At the DFT (LDA) level, Ti2VCu3 [P3m1] shows a cell volume V of 76.21 Å³ and a number of formula units Z of 1.
According to RPBE, FeBiBa$_{2}$S$_{5}$ [Pnma] has a unit cell volume of 1047 Å³, a number of atoms in the cell of 36 and a volume per atom of 29.07 Å³.
According to r2SCAN+U, LiNi2FeO4 [I-4m2] has a cell volume of 142.4 Å³ and a number of formula units Z of 2.
According to hybrid DFT (HSE06), CuAl3As2Te2 [P-4m2] has a unit cell volume of 201.3 Å³, a number of formula units Z of 1 and a volume per atom of 25.16 Å³.
At the DFT (PBEsol) level, VMnSb$_{2}$ [P$\bar{3}$m1] shows a cell volume V of 76.99 Å³, a number of formula units Z of 1 and a volume per atom of 19.25 Å³.
At the SevenNet-l3i5 (machine-learned potential) level, Sc2Ru3Pt [R-3m] shows a conventional cell volume (hexagonal axes) of 301.7 Å³ and a number of formula units Z of 3.
At the PET-MAD-S 1.6 (machine-learned potential) level, SnGeSi$_{6}$ [Cm] shows a unit cell volume of 352.5 Å³, a number of formula units Z of 2 and a volume per atom of 22.03 Å³.
According to rev-vdW-DF2, half-Heusler NiZnSb has a volume of the unit cell of 207.8 Å³ and a number of atoms in the cell of 12.
According to r2SCAN+SOC, Sn$_{4}$PtPd [P4/mmm] has a cell volume V (Z = 1) of 136.4 Å³.
At the DFT (r2SCAN) level, V$_{5}$Mg$_{3}$B$_{12}$ [P$\bar{6}$m2] shows a unit cell volume (Z = 1) of 185.6 Å³.
At the r2SCAN+rVV10 level, Mo$_{3}$HfK$_{2}$Se$_{6}$S$_{2}$ [P$\bar{6}$m2] shows a conventional cell volume of 338.5 Å³ and a number of formula units Z of 1.
According to r2SCAN+D4, CdNa$_{2}$Ge$_{2}$S$_{6}$ [Cc] has a volume of the unit cell of 1051 Å³, a number of atoms in the cell of 44 and a volume per atom of 23.89 Å³.
According to DFT (r2SCAN), CuGe$_{2}$ [Fm$\bar{3}$m] has a cell volume V of 202.7 Å³ and a number of formula units Z of 4.
According to DFT (r2SCAN), V$_{2}$Ta$_{4}$Sr$_{6}$BaO$_{21}$ [C2] has a volume of the conventional unit cell of 881.3 Å³ and a number of atoms in the cell of 68.
According to DFT (r2SCAN), AlHfPt$_{2}$ [P6$_{3}$/mmc] has a volume of the conventional unit cell (Z = 2) of 135.4 Å³ and a volume per atom of 16.93 Å³.
At the DFT (r2SCAN) level, Al$_{2}$S$_{3}$ [P3m1] shows a volume of the unit cell of 100.6 Å³ and a number of formula units Z of 1.